First-principles data

P63/mmc Pt2B(0001) on Fm-3m PbS(100)
functional: r²SCAN+rVV10
minimum interfacial distance: 2.41 angstrom